First-principles data

ReAl2 (Fddd) by r2SCAN -> unit cell volume 344.2 Å³, number of atoms in the cell 24
Mg4RhCu (P4/mmm) by SevenNet-l3i5 (machine-learned potential) -> unit cell volume 104.0 Å³, number of atoms in the cell 6
SrLa2P2Cl2 (Cc) by PBE -> unit cell volume (Z = 4) 762.8 Å³
CsTlRuBr6 (P312) by r2SCAN+rVV10 -> unit cell volume (Z = 1) 335.3 Å³
CeCo2Si2 (I4/mmm) by PBEsol -> unit cell volume 146.5 Å³, number of atoms in the cell 10
Sc3In3Ga2BAl3N12 (P3) by PET-OMat-S (machine-learned potential) -> unit cell volume (24 atoms) 301.4 Å³
AgNiO2 (P21/m) by r2SCAN -> unit cell volume (Z = 4) 183.4 Å³
TaWSe4 (P-6m2) by rev-vdW-DF2 -> unit cell volume (6 atoms) 128.0 Å³